Computed values

We ran DFT-r2SCAN on Pb₃P₄O₁₃ (P1̄, no. 2) (for T = 300 K) and found that its size of cubic forces relative to harmonic forces in per cent for classical thermal motion is 13, its percentage of the inverse lifetime of heat-carrying phonons due to four-phonon collisions is 20 and its percentage contribution of tunneling to thermal conductivity is 47.
We ran r2SCAN with HSE06 band edges on Eu_Ba in Ba₂ZnO₃ (C2/c, no. 15) (Wyckoff position 8f (0.24, 0.1, 0.93)) and found that its emission FWHM at room temperature for hole capture in charge state 0 is 0.52 eV.
We ran DFT-r2SCAN on La2Cu4Al5 (Fmmm) and found that its formation enthalpy is -0.39 eV/atom.
When Cr2GaGe (Cmmm) is calculated with DFT-r2SCAN, the formation enthalpy is -0.01 eV/atom.
We ran DFT-r2SCAN on Zr(C₂O₄)(OH)₂ (C2/c, no. 15) and found that its NN H–O separation is 0.97 Å, its NN C–O separation is 1.25 Å and its NN Zr–O separation is 2.13 Å.
When AgMnIn₂Se₄ (Fmm2, no. 42) is calculated with r2SCAN+rVV10, the volume per atom is 27.3 Å³/atom.
We ran r2SCAN with HSE06 band edges on Yᵢ in strontium yttrium oxide (Pnma, no. 62) (in the growth limit that most favours this defect) (remark: further charges may be stable) and found that its formation energy with the Fermi level at midgap is 1.90 eV.
When SmZrF7 (P21/c) is calculated with r2SCAN shifted to the HSE06 gap (remark: 4f levels left out), the photon energy hν at the 1 per micron onset of direct absorption is 8.74 eV, the theoretical absorption onset relative to the band gap is 0.11 eV, the photon energy hν at the 10 per micron onset of direct absorption is 8.91 eV, the direct absorption coefficient at 589 nm is 0.00 per μm and the photovoltaic efficiency limit of a 0.5 μm film from direct optical transitions is 0.0 %.
We ran r2SCAN+rVV10 on hexagonal AlB₂(0001) deposited on monoclinic BaTi₂O₅(001) and found that its shortest nearest-neighbour distance across the interface is 3.18 Å and its potential step due to the interface dipole is 1.35 eV.
We ran DFT-r2SCAN on CaLaMgNbO₆ (Cm, no. 8) (remark: signs depend on the cell's orientation) and found that its d31 is -1.3 pC/N, its d32 is -0.3 pC/N, its d33 is 0.0 pC/N and its d35 is -2.6 pC/N.
When the (111) surface of NbRh3 (Pm-3m) (11.1 Å film) is calculated with mBEEF (remark: doubtful: it includes the strain energy of another functional's geometry), the surface energy σ is 2.40 J m-2.
When Sc₂Mn₂Ni₃Ru (Fmmm, no. 69) is calculated with DFT-PBEsol, the lowest optical phonon frequency at Γ (imaginary shown as negative) is 44.56 1/cm.
When Cs2Mg(SeO3)2 (R-3m) is calculated with DFT-r2SCAN, the absolute value of eQV_zz/h at the oxygen nucleus is 8.47 MHz and the highest nuclear quadrupole resonance frequency of oxygen is 2.54 MHz.
We ran r2SCAN+rVV10 on the (100) surface of Ba2SbTeSe5 (Cmc21) (ending in Ba2SbTeSe5 over Ba2SbTeSe5) and found that its work function is 4.25 eV.
We ran DFT-r2SCAN on SrIn2GeO6 (Iba2) and found that its total magnetic moment per atom is 0.00 μ_B/atom.
When CuTePSe (R3m, no. 160) is calculated with DFT-HSE06 (remark: doubtful: it includes the strain energy of another functional's geometry), the formation enthalpy is 0.06 eV/atom.